DFT results

LaSb2O6 in P-31m by DFT-r2SCAN → calculated VBM–CBM gap 0.00 eV
Zr2N2Se in P6_3/mmc by DFT-HSE06 → calculated VBM–CBM gap 1.16 eV
C14H14BrFO in P1 by r²SCAN+rVV10 → C 2p PDOS per atom integrated over occupied states 2.8, C 2p-band center vs. VBM (occupied states) -5.00 eV, H 1s PDOS per atom integrated over occupied states 0.7, H 1s-band center vs. VBM (occupied states) -5.46 eV, O 2p PDOS per atom integrated over occupied states 4.6, O 2p-band center vs. VBM (occupied states) -3.70 eV
CaH4O2Br2 in C2/m by DFT-HSE06 → calculated VBM–CBM gap 6.17 eV
Nb3Sr2Ba5O15 in I4 by DFT-r2SCAN → magnetic moment 0.04 Bohr magnetons per atom
Al2SrTe2Se2 in Cccm by r²SCAN+rVV10 → bulk modulus B0 31 GPa
AgAuSn2 in P4/mmm by WC → wavenumber of the lowest-lying optical phonon at the Brillouin zone centre (negative if imaginary) 47.76 cm⁻¹
TaCu2 in Fd-3m by revTPSS → electronic density of states near the Fermi level (within about 0.2 eV) 1.734 states/eV per atom
NaVCl2F4 in C2/m by r²SCAN shifted to the HSE06 gap → calculated absorption onset relative to the band gap 0.00 eV, direct absorption edge (α = 10 μm⁻¹) 2.65 eV, optical absorption coefficient for vertical transitions at a wavelength of 589 nm 0.00 per μm, ideal solar cell efficiency η (thickness L = 0.5 μm, direct absorption) 10.0 %
NdAu2In4 in Pnma by DFT-r2SCAN → intraband plasma frequency 3.20 eV, √⟨v_F²⟩ 5.69 ×10⁵ m/s, interconnect figure of merit ρλ 29.0 ×10⁻¹⁶ Ω m², ωp,min 2.43 eV, maximum plasma energy ħω_p 4.20 eV, product of resistivity and electron mean free path along the most favourable axis 16.9 ×10⁻¹⁶ Ω m²
V2ZrSe4Te2 in P3m1, spin-polarized, FM by mBEEF → magnetic moment 0.26 Bohr magnetons per atom
ScAg4 in I4/m by DFT-r2SCAN → Sc 3d PDOS per atom integrated over occupied states 1.9, centroid of the occupied Sc 3d PDOS (EF = 0) -2.08 eV, Ag 4d PDOS per atom integrated over occupied states 9.8, centroid of the occupied Ag 4d PDOS (EF = 0) -5.07 eV
Sc2CaSe4 in P2/m, temp. 300 K by r²SCAN+rVV10 → upper cut-off frequency enclosing 50% of the integrated spectral thermal conductivity κ(ω) 68 cm⁻¹, upper cut-off frequency enclosing 90% of the integrated spectral thermal conductivity κ(ω) 155 cm⁻¹
Er3SmS6 in P2_1/m, (001) face, top layer S, then Er by DFT-r2SCAN → γ_surf 1.03 J/m^2
MgPd2CuH in P4/mmm by DFT-r2SCAN → interband ε2 averaged over 800–2500 nm 33
InS in R3m by HSE06 + SOC → intrinsic S at 900 K -394 uV/K
Ca2Ge3O8 in C2/m, N_{O}, Wyckoff site 4i, x = 0.1, y = 0, z = 0.4 by r²SCAN with HSE06 band edges (remark: further charges may be stable) → PL FWHM (300 K, electron capture, initial charge 0) 0.72 eV
Au4Mg2YCa in P4/mmm by DFT-r2SCAN → Mg–Au nearest-neighbor distance 2.97 Å, Y–Au nearest-neighbor distance 2.97 Å, Ca–Au nearest-neighbor distance 3.02 Å
BGO (Bi4Ge3O12), n-type carriers by r²SCAN + SOC → thermoelectric power at 300 K and a carrier density of 1e+18 cm⁻³ -678 uV/K, thermoelectric power at 300 K and a carrier density of 1e+19 cm⁻³ -480 uV/K, thermoelectric power at 300 K and a carrier density of 1e+20 cm⁻³ -280 uV/K, thermoelectric power at 300 K and a carrier density of 1e+21 cm⁻³ -80 uV/K
RhVTa2 in Ama2 by DFT-r2SCAN → electric field gradient (EFG) Vzz at vanadium nuclei -1.05 ×10²¹ V/m², asymmetry parameter of the electric field gradient at V 0.86, V quadrupolar coupling constant CQ (absolute value) 1.32 MHz, frequency of the uppermost V NQR line 0.260 MHz, electric field gradient (EFG) Vzz at rhodium nuclei -1.81 ×10²¹ V/m², asymmetry parameter of the electric field gradient at Rh 0.14
In2ZnAg2S5 in Cm, Yb_{Ag}, 2a position with (x, y, z) = (0, 0, 0) by r²SCAN with HSE06 band edges (remark: further charges may be stable) → number of unpaired electrons per defect of charge +2 1, number of unpaired electrons per defect of charge +1 0.00
a-C70Si30 (2.154 g/cc) by r²SCAN+rVV10 (remark: a learned potential made the glass) → isotropic pressure -1.9 GPa
PtCu2Y2Sr2BaO10 in Cm by DFT-r2SCAN → single-crystal elastic constant C11 249 GPa, single-crystal elastic constant C12 79.8 GPa, single-crystal elastic constant C13 88.2 GPa, single-crystal elastic constant C22 230 GPa, single-crystal elastic constant C23 58.2 GPa, single-crystal elastic constant C33 144 GPa
CdBaSe2 in P6_3/mmc by DFT-r2SCAN → wavenumber of the lowest-lying optical phonon at the Brillouin zone centre (negative if imaginary) 38.54 cm⁻¹